Pd$_5$Mg$_3$O$_{12}$ [Immm, orthorhombic] by r²SCAN => mean atomic volume 11 Å^3/atom
Be4OF6 [P6mm] by r2SCAN+rVV10 => mean atomic volume 11 Å^3/atom
zincblende BP [F-43m, cubic], under biaxial strain of +1.5% in the (110) plane by GGA-PBE => average electron effective mass 0.32 mₑ [measured: unstrained BP (zincblende, F-43m): electron mass = 0.67 m_e (300 K)]
Ag$_2$LiSi [Fm-3m, cubic] by LDA => theoretical electronic band gap 0.0 eV
AlNbTi$_2$ [Cmcm, orthorhombic] by r²SCAN => magnetic moment per atom 0.0 μB per atom
GaAlSb2 [R-3m] by PET-OMAD-S (machine-learned potential) => B$_0$ 60 GPa
BaSi$_8$ [P-3m1, trigonal] by r²SCAN => mass per unit volume 3.02 g/cm3, ΔE vs. competing phases 72 meV per atom, energy of cohesion 4.46 eV/atom, N(E$_F$) 0.07 per eV per atom
Cu$_2$Li$_2$O$_3$ [Immm, orthorhombic], transition: Néel by r2SCAN linear response => linear-response Curie–Weiss temperature Θ$_{CW}$ -328 K
Na2BeFeF6 [Immm] by r2SCAN+U => mean atomic volume 11 Å^3/atom
TaB [Cmcm, orthorhombic] by phonons alone in PBEsol, at 300 K => electron MFP at 300 K 18.1 nm
LuMgPd2 [P63/mmc] by r²SCAN => mean atomic volume 19 Å^3/atom
PtZr$_3$ [Pm-3n, cubic] by r2SCAN+rVV10, for the best-conducting or the mean polarisation => lowest plasmon resonance energy (max-conductivity or avg. polarization) 13.08 eV